DFT results

ordered PtGe₀.₅Si₀.₅ in P2₁/m, neutral vacant Si site, periodic cell with 32 atoms by DFT-PBEsol -> density of states within about 0.4 eV of the Fermi level 0.258 states/eV per atom
Hf₃Ti₃GaSb₂ in P6̄2m by DFT-r2SCAN -> interband ε2 (0.5 eV) 44, interband ε2 (0.75 eV) 47, interband ε2 (1 eV) 41, interband ε2 (1.25 eV) 31, interband ε2 (1.5 eV) 32, interband ε2 (2 eV) 19